Calculated properties

Y5Sn3 (space group No. 193) / r²SCAN / cell volume V (Z = 2): 458.1 Å³
Sc2CdGa2 (space group No. 127) / BEEF-vdW (remark: doubtful: it relaxed to a cell whose proportions differ from the given one's by over 8%) / cell volume V: 201.4 Å³ / number of atoms in the cell: 10 / volume per atom: 20.14 Å³
W3MoSe6S2 (space group No. 156) / r2SCAN+rVV10 / cell volume V: 239.9 Å³ / number of formula units Z: 1
In4GaP2Sb3 (space group No. 160) / r²SCAN / cell volume V (hexagonal axes, 30 atoms): 900.4 Å³
rhombohedral barium titanate (space group No. 160) / rigid-ion Morse (force field) (remark: doubtful) / cell volume V (hexagonal axes): 192.4 Å³ / number of atoms in the cell: 15 / volume per atom: 12.82 Å³
Mg2Sc6C (space group No. 225) / LDA / cell volume V (36 atoms): 734.9 Å³
hexagonal yttrium oxysulfide (space group No. 164) / LAK / cell volume V: 84.36 Å³ / number of formula units Z: 1
MgAl2N2F2 (space group No. 216) / GGA-PBE / cell volume V (Z = 8): 633.8 Å³
BaAl11 (space group No. 141) / r²SCAN / cell volume V: 907.2 Å³ / number of formula units Z: 4
SnPb3SSe3 (space group Pmm2) / r²SCAN / cell volume V (8 atoms): 228.7 Å³ / volume per atom: 28.59 Å³
TaNbC2 (space group P-6m2) / PET-OMat-S (machine-learned potential) / cell volume V: 93.44 Å³ / number of atoms in the cell: 8
K3LiBe2F8 (space group No. 164) / r²SCAN / cell volume V: 178.8 Å³ / number of formula units Z: 1 / volume per atom: 12.77 Å³
Ag2BaGeSe4 (space group No. 23) / HSE / cell volume V: 437.8 Å³ / number of atoms in the cell: 16
CaAg2Ge2 (space group No. 139) / GGA-PBEsol / cell volume V (Z = 2): 198.4 Å³
Tl2CaF4 (space group No. 139) / r2SCAN+rVV10 / cell volume V: 254.1 Å³ / number of formula units Z: 2 / volume per atom: 18.15 Å³
WAu4 (space group No. 166) / HSE / cell volume V (hexagonal axes): 255.6 Å³ / number of formula units Z: 3 / volume per atom: 17.04 Å³